compound  space group  system  method  remark  result  expt.
La2IrAl3  R-3m  -  DFT (r2SCAN)  -  plasma frequency 3.39 eV; rms Fermi velocity 5.10 ×10⁵ m/s; resistivity times mean free path 23.5 ×10⁻¹⁶ Ω m²; lowest plasma frequency 3.31 eV; highest plasma frequency 3.53 eV; resistivity times mean free path along best axis 23.3 ×10⁻¹⁶ Ω m²  -
tetragonal MoPd4  I4/m, #87  -  DFT (r2SCAN)  -  shear modulus 83.4 GPa; Young's modulus 222 GPa; Poisson ratio 0.33; density 11.7 g/cm³; hydrostatic bulk modulus 219 GPa; universal anisotropy index 0.85  -
tetragonal ZrGeTe  P4/nmm, #129  -  DFT (r2SCAN)  -  states at Fermi level with spin-orbit coupling 0.22 per eV per atom  -
tetragonal Cs2SiCl5F  I4mm, #107  -  r2SCAN+rVV10 shifted to the HSE06 gap  -  refractive index at 589 nm (across c) 1.69; refractive index at 589 nm (along c) 1.67  -
tetragonal SrYGa4  I-4m2, #119  -  DFT (r2SCAN)  -  nearest neighbours (Ga–Ga) 2.42 Å; nearest neighbours (Y–Ga) 3.25 Å; nearest neighbours (Sr–Ga) 3.28 Å  -
trigonal Pd2ThSe2  P-3m1, #164  -  DFT (r2SCAN)  -  volume 22.1 Å³ per atom  -
tetragonal Mg5CuIn4  P4/mmm, #123  -  DFT (r2SCAN)  -  states at the Fermi level per eV per atom of its element (Cu 3d) 0.051; states at the Fermi level per eV per atom of its element (In 5s) 0.12; states at the Fermi level per eV per atom of its element (In 5p) 0.42  -
TiTaNbIr  F-43m  -  DFT (r2SCAN)  -  volume 16.1 Å³ per atom  -
trigonal ordered Ga0.75Al0.25Se0.75S0.25  P3m1, #156  -  PET-MAD-S 1.6+D3(BJ) (machine-learned potential)  -  lowest optical phonon at the zone centre (negative if imaginary) 13.51 cm⁻¹  -
monoclinic Li2MnF5  C2/c, #15  point defect V_Li×, 32-atom cell  DFT (r2SCAN)  -  net spin moment of the cell 1 μB; largest spin moment on one atom 3.393 μB  -
tetragonal TiSnO3  I4/m, #87  -  DFT (r2SCAN)  -  density 4.95 g/cm³; energy above competing phases 51 meV/atom; cohesive energy 5.80 eV/atom  -
tetragonal ordered In0.25Ga0.5Al0.25P  P-42m, #111  -  PET-MAD-S 1.6 (machine-learned potential)  -  energy of formation -0.52 eV per atom  -
trigonal PbBeZnSe3  P3m1, #156  -  DFT (PBEsol)  -  energy of formation -0.48 eV per atom  -
orthorhombic K2PdP2  Cmcm, #63  -  r2SCAN+rVV10  -  energy of formation -0.62 eV per atom  -
tetragonal NiRuIr6  P4/mmm, #123  -  DFT (r2SCAN)  -  log moment slope with log volume 5.55; hydrostatic bulk modulus 343 GPa  -
NiCo5Se8  F-43m  -  DFT (r2SCAN)  -  site moments (Ni) -0.59 μB  -
SrCaAu2Ga2  P-3m1  -0.75% uniaxial strain along [1-100]  DFT (PBEsol)  -  lowest optical phonon at the zone centre (negative if imaginary) 57.65 cm⁻¹  -
orthorhombic GeTe2  Fdd2, #43  +3% biaxial strain in the (001) plane, other dimensions held  hybrid DFT (HSE06)  -  theoretical band gap 1.43 eV  GeTe2 (phase not stated): optical gap = 0.84 eV (film, annealed at 60 °C, partly crystallised, Tauc plot)
cubic ordered Cd0.25Zn0.75Te  P-43m, #215  Cd 3d5/2 photoelectron line  hybrid DFT (HSE06)  -  binding energy from the valence band top 402.20 eV  -
tetragonal La2Pt4AuSn3  P-4m2, #115  -  DFT (r2SCAN)  -  states at the Fermi level 0.49 per eV per atom  -
tetragonal PdAlCrO6  P4_2nm, #102  at 300 K  DFT (r2SCAN)  -  frequency below which heat is carried (50%) 95 cm-1; frequency below which heat is carried (90%) 209 cm-1  -
monoclinic CaY2Cu4Ga2  C2/m, #12  -  DFT (r2SCAN)  -  field gradient Vzz (Ga) 4.62 ×10²¹ V/m²; field gradient's asymmetry (Ga) 0.04; quadrupole coupling size (Ga) 19.1 MHz; highest NQR line (Ga) 9.55 MHz  -
rhombohedral Gd2Fe17N3  R-3m, #166  -  DFT (r2SCAN)  metallic, and in good metals electrons carry most of the heat  bulk over shear modulus 1.76; longitudinal sound speed 5.87 km/s; transverse sound speed 3.34 km/s; mean sound speed 3.71 km/s; Debye temperature 475 K; minimum lattice thermal conductivity 1.3 W/(m K)  -
Ni3(PO4)2  Cmce  -  r2SCAN+U  -  mass that the first step gives off as O2 4.4 %  -